Simulation summary

Na2Si2O5 in P21/c (at 600 K) was studied in r2SCAN meta-GGA, where its lattice thermal conductivity along the a axis equals 2.7 W/mK, its b-direction phonon thermal conductivity kph equals 3.0 W/mK and its lattice thermal conductivity along [001] equals 1.4 W/mK.
MgCo3Si7 in R-3c was studied in r2SCAN meta-GGA, where its abs(CQ) for Co equals 30.8 MHz and its highest NQR transition frequency for Co equals 6.53 MHz.
Within HSE06 hybrid DFT, a H_{i} center in AlN is found to have a M_tot (q = +1) of 0 Bohr magnetons and a M_tot (q = -1) of 0 Bohr magnetons.
Within r2SCAN+rVV10 with HSE06 band edges, the single-layer WSi2N4/CoSi2(110) interface (remark: this method failed a lab check: a barrier's change between two contacts, against spectra) is found to have an Ec − EF at the interface of 1.77 eV and an EF − Ev at the interface of 0.922 eV.
Within r2SCAN+rVV10, Ba2TiSe5 in P21/c is found to have a hole effective mass at 2 degrees from the crystallographic a direction of 1.0 m_e, a mh* (∥ b) of 1.3 m_e and a hole mass 2° off the ab-plane normal of 20 m_e.
Within DFT (PBEsol), HfCuSn in P63mc (remark: without LO-TO splitting) is found to have a top zone-centre optical mode of 214 1/cm.
Within r2SCAN+rVV10, the (10-10) surface of Pb3Sn3S2Se4 in P-3m1 (10.9 Å film) (remark: doubtful: it includes the strain energy of another functional's geometry) is found to have a surface energy γ of 0.49 J m-2.
Within r2SCAN meta-GGA, PbP2O7 in P21 is found to have a ⟨V_Bader⟩(Pb) of 13.2 Å³, a ⟨V_Bader⟩(P) of 2.8 Å³ and a ⟨V_Bader⟩(O) of 16.5 Å³.
YMg3Pd2 in P6/mmm was studied in r2SCAN meta-GGA, where its Re(ε) at 633 nm equals -10 and its ε2 at 633 nm equals 7.3.
Within r2SCAN meta-GGA, Y3Rh9Sn3B2 in P-62m is found to have a PDOS(EF) of yttrium 4d orbitals per eV per atom of Y of 0.22, a PDOS(EF) of rhodium 4d orbitals per eV per atom of Rh of 0.33, a PDOS(EF) of tin 5s orbitals per eV per atom of Sn of 0.022, a PDOS(EF) of tin 5p orbitals per eV per atom of Sn of 0.20 and a PDOS(EF) of boron 2p orbitals per eV per atom of B of 0.13.
Yb3Ir3Ga8 in Immm was studied in r2SCAN meta-GGA, where its magnetisation μ0M equals 0.025 T and its spin polarization at the Fermi level equals -42 %.
Within DFT (PBEsol), V2O(PO4) in I41/amd is found to have a minority-spin electron-phonon coupling constant λ of 0.65 and a transport e-ph coupling strength of minority-spin electrons of 0.90.
Al6P2As3Sb in P3m1 was studied in r2SCAN+D3(BJ), where its calculated energy band gap equals 0.82 eV.
NaVI4 in P-1 was studied in r2SCAN+U+rVV10, where its enthalpy of formation equals -0.84 eV atom⁻¹.
The C_{i}-Si_{C} complex in 4H-SiC was studied in r2SCAN meta-GGA, where its E_bind for Si_{C}^{0} + C_{i}^{0} -> (Si_{C}-C_{i})^{0} (energy released on pairing) equals 1.18 eV.
Within B1WC, BaAl2ZrO6 in P-3m1 (on the lattice of PbAl2ZrO6) is found to have a calculated energy band gap of 3.43 eV.
the ZnPdF6(0001)/InF3(0001) interface was studied in r2SCAN+rVV10, where its work of separation W_sep equals 1.20 J m-2, its shortest interfacial contact distance equals 1.94 angstrom and its interfacial dipole equals 0.849 eV.
Y2AgSb4 in P-4m2 was studied in r2SCAN+rVV10, where its reflectivity for light of wavelength 450 nm equals 43 %, its reflectivity for light of wavelength 550 nm equals 41 %, its reflectivity for light of wavelength 633 nm equals 46 % and its reflectivity for light of wavelength 650 nm equals 48 %.
tetragonal GeP in I4mm was studied in r2SCAN meta-GGA, where its plasma frequency equals 8.21 eV, its square root of the mean-square Fermi velocity equals 15.1 ×10⁵ m/s, its ρ0 × λ equals 11.2 ×10⁻¹⁶ Ω m², its ħω_p,min equals 3.11 eV, its Drude plasma energy (maximum over directions) equals 9.81 eV and its product of resistivity and electron mean free path along the most favourable axis equals 7.94 ×10⁻¹⁶ Ω m².
Within r2SCAN meta-GGA, Lu2OsB6 in Pbam is found to have an enthalpy of formation of -0.77 eV atom⁻¹.
Ir3Si7 in Im-3m was studied in r2SCAN meta-GGA, where its calculated Eg^dir (with SOC) equals 0.66 eV.
CaPt3O4 in Pm-3n was studied in r2SCAN meta-GGA, where its reflectivity for light of wavelength 450 nm equals 29 %, its reflectivity for light of wavelength 550 nm equals 39 %, its reflectivity for light of wavelength 633 nm equals 38 % and its reflectivity for light of wavelength 650 nm equals 39 %.
Within r2SCAN+U, ZnMnSn2O6 in R3 is found to have a magnetization M of 0.00 μB/atom.
AlCrO3 in R-3 (at 300 K) was studied in r2SCAN+U, where its lattice thermal conductivity along the a axis equals 32 W/mK, its b-direction phonon thermal conductivity kph equals 32 W/mK and its lattice thermal conductivity along [001] equals 34 W/mK.
Within r2SCAN+rVV10 with HSE06 band edges, a V_{In} center in CdInPSe in R3m (in the growth that favours it most) is found to have a formation energy ΔEf with the Fermi level at the center of the bandgap of 2.79 eV.
the Ca2PdO4(1 1 0) surface in Pbam (outermost layer Ca, subsurface O and O, from the bulk band edges) was studied in HSE06 hybrid DFT, where its surface ionization potential equals 4.53 eV.
Within DFT-LDA, the TiMo2(11-20) surface in P-3m1 (8.8 Å film) is found to have an electronic DOS in a window of about ±0.2 eV centered on the Fermi energy of 1.105 states/eV per atom.
Within HSE06 hybrid DFT, La2NOCl in P3m1 (on the lattice of Ac2NOCl) is found to have a calculated energy band gap of 3.47 eV.
CaCd7O8 in P-6m2 (temperature: 300) was studied in Boltzmann equation in the hybrid HSE06, where its mean phonon thermal conductivity at 300 K from Boltzmann transport with the HSE06 hybrid functional equals 11.67 W/mK, its smallest principal value of the HSE06 BTE lattice thermal conductivity tensor at 300 K equals 9.04 W/mK, its ratio of largest to smallest principal lattice thermal conductivity at 300 K from the phonon Boltzmann equation at the HSE06 level equals 1.87 and its average fractional linewidth Γ/ω at T = 300 K from the HSE06 phonon BTE equals 3.39 %.
Mo2Ag2CoAl3 in P4mm was studied in DFT (PBEsol), where its enthalpy of formation equals 0.10 eV atom⁻¹.
Sr2AuO2F in R-3m was studied in DFT (PBEsol), where its G_Hill equals 11.58 GPa, its Young's modulus (Voigt–Reuss–Hill average) equals 32.53 GPa, its stiffness matrix element C11 equals 85.95 GPa, its stiffness matrix element C12 equals 67.45 GPa and its stiffness matrix element C13 equals 43.66 GPa.
Within r2SCAN meta-GGA, CsSb(PO4)2 in R-3 is found to have an ab-plane effective electron mass of 0.98 m_e and an electron effective mass along the c axis of 1.9 m_e.